Simulation summary

Formula  Space group  Functional  Result  lab value
V14OsSb  Pm-3m, No. 221  PBEsol, quasi-harmonic to first order  average linear thermal expansion coefficient at 300 K (PBEsol) 7.5 10⁻⁶/K; PBEsol mean coefficient of linear thermal expansion (CLTE) between 300 and 1000 K 8.3 10⁻⁶/K; GGA-PBEsol mean Grüneisen coefficient at 300 K 1.59; thermal pressure coefficient αK_T at 300 K (PBEsol) 4.63 MPa/K  -
TiP2S6  Fdd2, No. 43  PBEsol, quasi-harmonic to first order  average linear thermal expansion coefficient at 300 K (PBEsol) 11.6 10⁻⁶/K; PBEsol mean coefficient of linear thermal expansion (CLTE) between 300 and 1000 K 12.5 10⁻⁶/K; GGA-PBEsol mean Grüneisen coefficient at 300 K 0.23; thermal pressure coefficient αK_T at 300 K (PBEsol) 0.30 MPa/K  -
Hg3Tl7  P63mc  PBEsol, quasi-harmonic to first order  average linear thermal expansion coefficient at 300 K (PBEsol) 25.2 10⁻⁶/K; GGA-PBEsol mean Grüneisen coefficient at 300 K 1.72; thermal pressure coefficient αK_T at 300 K (PBEsol) 2.54 MPa/K  -
CaZn2Si2  I4/mmm, No. 139  PBEsol, quasi-harmonic to first order  average linear thermal expansion coefficient at 300 K (PBEsol) 16.1 10⁻⁶/K; PBEsol mean coefficient of linear thermal expansion (CLTE) between 300 and 1000 K 17.1 10⁻⁶/K; GGA-PBEsol mean Grüneisen coefficient at 300 K 1.65; thermal pressure coefficient αK_T at 300 K (PBEsol) 3.59 MPa/K  -
Zr2SnC MAX phase  P63/mmc, No. 194  PBEsol, quasi-harmonic to first order  average linear thermal expansion coefficient at 300 K (PBEsol) 7.4 10⁻⁶/K; PBEsol mean coefficient of linear thermal expansion (CLTE) between 300 and 1000 K 8.2 10⁻⁶/K; GGA-PBEsol mean Grüneisen coefficient at 300 K 1.50; thermal pressure coefficient αK_T at 300 K (PBEsol) 3.03 MPa/K  linear thermal expansion coefficient 8.3 10⁻⁶/K (211 MAX phase, polycrystal, dilatometry)
NbB2  R-3m, No. 166  PBEsol, quasi-harmonic to first order  average linear thermal expansion coefficient at 300 K (PBEsol) 4.8 10⁻⁶/K; PBEsol mean coefficient of linear thermal expansion (CLTE) between 300 and 1000 K 6.4 10⁻⁶/K; GGA-PBEsol mean Grüneisen coefficient at 300 K 1.43  NbB2 (P6/mmm): linear thermal expansion coefficient 8 10⁻⁶/K (300 to 1300 K)
C15 LaNi2  Fd-3m, No. 227  PBEsol, quasi-harmonic to first order  average linear thermal expansion coefficient at 300 K (PBEsol) 14.3 10⁻⁶/K; PBEsol mean coefficient of linear thermal expansion (CLTE) between 300 and 1000 K 14.7 10⁻⁶/K; GGA-PBEsol mean Grüneisen coefficient at 300 K 1.93; thermal pressure coefficient αK_T at 300 K (PBEsol) 4.94 MPa/K  -
CaB2O4  C2/c, No. 15  PBEsol, quasi-harmonic to first order  average linear thermal expansion coefficient at 300 K (PBEsol) 11.4 10⁻⁶/K; PBEsol mean coefficient of linear thermal expansion (CLTE) between 300 and 1000 K 12.9 10⁻⁶/K; GGA-PBEsol mean Grüneisen coefficient at 300 K 0.98  -